First-principles data

r2SCAN+rVV10 with HSE06 band edges predicts that the point defect Ba<sub>Rb</sub> in rocksalt rubidium hydride (remark: further charges may be stable) has a unpaired electrons (charge +1) of 0.00 and a unpaired electrons (charge 0) of 1.
r2SCAN with HSE06 band edges gives Ag on Zn's site in Ag2ZnGeSe4 [I-4] (remark: further charges may be stable) a unpaired electrons (charge 0) of 1 and a unpaired electrons (charge -1) of 0.00.
r2SCAN with HSE06 band edges predicts that Ni on V's site in brannerite-type CdV2O6 [C2/m] has a unpaired electrons (charge +2) of 3, a unpaired electrons (charge 0) of 1, a unpaired electrons (charge -1) of 0.00 and a unpaired electrons (charge -3) of 2.
r2SCAN with HSE06 band edges predicts that the point defect v<sub>Si</sub> in okayamalite (Ca<sub>2</sub>SiB<sub>2</sub>O<sub>7</sub>) (remark: further charges may be stable) has a unpaired electrons (charge +2) of 0.00, a unpaired electrons (charge +1) of 1, a unpaired electrons (charge 0) of 2, a unpaired electrons (charge -1) of 1, a unpaired electrons (charge -2) of 0.00 and a unpaired electrons (charge -3) of 1.
r2SCAN+rVV10 with HSE06 band edges predicts that the point defect Se<sub>i</sub> in orthorhombic BiSbSe<sub>3</sub> (remark: further charges may be stable) has a unpaired electrons (charge +4) of 0.00, a unpaired electrons (charge +3) of 1, a unpaired electrons (charge +2) of 0.00, a unpaired electrons (charge 0) of 0.00 and a unpaired electrons (charge -2) of 0.00.
r2SCAN+rVV10 with HSE06 band edges predicts that the point defect Re<sub>Mo</sub> in WMoS<sub>4</sub> [P-6m2] has a unpaired electrons (charge +1) of 0.00 and a unpaired electrons (charge 0) of 1.
r2SCAN with HSE06 band edges predicts that the point defect K<sub>Ba</sub> in BaAl<sub>2</sub>O(BO<sub>3</sub>)<sub>2</sub> [R32] (remark: further charges may be stable) has a unpaired electrons (charge 0) of 1 and a unpaired electrons (charge -1) of 0.00.
r2SCAN with HSE06 band edges predicts that the point defect v<sub>O</sub> in orthorhombic aluminum molybdate (8d site (0.24, 0.18, 0.49)) has a unpaired electrons (charge +2) of 0.00 and a unpaired electrons (charge +1) of 1.
r2SCAN with HSE06 band edges gives the point defect v<sub>Br</sub> in Sr<sub>2</sub>CuO<sub>2</sub>Br [R-3m] a unpaired electrons (charge +1) of 0.00 and a unpaired electrons (charge 0) of 1.
r2SCAN+rVV10 with HSE06 band edges gives the point defect Sb<sub>Se</sub> in CsAs<sub>2</sub>Se<sub>3</sub> [Pnma] (4c site (0.09, 0.25, 0.59)) a unpaired electrons (charge +2) of 1, a unpaired electrons (charge +1) of 0.00, a unpaired electrons (charge 0) of 1 and a unpaired electrons (charge -1) of 0.00.
r2SCAN with HSE06 band edges gives the point defect v<sub>Ti</sub> in bismuth pyrotitanate [C2/m] (remark: further charges may be stable) a unpaired electrons (charge -4) of 0.00.
r2SCAN with HSE06 band edges gives Cl on S's site in CuPt2S4 [P2/m] (site 2m at 0.25 0 0.76) a unpaired electrons (charge +1) of 0.00 and a unpaired electrons (charge 0) of 1.
r2SCAN with HSE06 band edges gives the point defect Zr<sub>Sc</sub> in orthorhombic scandium tungstate (remark: further charges may be stable) a unpaired electrons (charge +1) of 0.00 and a unpaired electrons (charge 0) of 1.
r2SCAN+rVV10 with HSE06 band edges predicts that Te on Cd's site in Cd3BeTe4 [P-43m] (remark: further charges may be stable) has a unpaired electrons (charge +2) of 0.00, a unpaired electrons (charge +1) of 1, a unpaired electrons (charge 0) of 0.00 and a unpaired electrons (charge -2) of 0.00.
r2SCAN with HSE06 band edges predicts that Se vacancy in Li8N2Se [I41md] (remark: further charges may be stable) has a unpaired electrons (charge +2) of 0.00, a unpaired electrons (charge +1) of 1 and a unpaired electrons (charge 0) of 0.00.
r2SCAN with HSE06 band edges predicts that La on Ca's site in Ca4NiO6 [R-3c] (site 18e at 0.37 0 0.25) (remark: further charges may be stable) has a unpaired electrons (charge +1) of 0.00 and a unpaired electrons (charge 0) of 1.